DFT results

formula	symmetry	case	functional	remark	volume [Å3/atom]
rhombohedral CsYCl2Br2	R3m, rhombohedral	-	MACE-MPA-0 (machine-learned potential)	-	35.3
hexagonal La3Rh2Ga3	P-62m, hexagonal	-	r²SCAN	doubtful: this method may have relaxed the cell to another structure than the given one	24.8
orthorhombic ordered In0.8Ga0.2P0.8Sb0.2	Imm2, orthorhombic	-	GAM	-	27.2
tetragonal MnNi2CdSb2	I-42d, tetragonal	-	r²SCAN	-	18.3
tetragonal Fe3Al	I4/mmm, tetragonal	-	r²SCAN	-	12.1
trigonal ordered Cs0.5Rb0.5ZnP	P-3m1, trigonal	-	vdW-DF	-	29.0
SrIn2Sn6	Cmmm	-	r²SCAN	-	28.4
orthorhombic CsTa2S4	Pnnm, orthorhombic	-	r2SCAN+rVV10	-	24.3
tetragonal HgCdSnSe4	I-4, tetragonal	-	r2SCAN+rVV10	-	28.2
tetragonal Cs2GeCl4Br2	I4/mmm, tetragonal	-	PET-MAD-S 1.6 (machine-learned potential)	-	31.9
hexagonal Y2FeIn3	P63/mmc, hexagonal	-	r²SCAN	-	23.0
cubic Cs2AgLuCl6	Fm-3m, cubic	-	r2SCAN+rVV10	-	29.2
orthorhombic ScLaSi2	Amm2, orthorhombic	-	TM	-	21.7
orthorhombic Sr3LaRuZnO8	Amm2, orthorhombic	+0.8% biaxial strain in the (100) plane	MACE-MPA-0+D3(BJ) (machine-learned potential)	-	14.1
cubic IrAg	Pm-3m, cubic	-	PET-OMat-S (machine-learned potential)	-	16.0
trigonal SrRuTeO6	P312, trigonal	-	GGA-PBEsol	-	14.1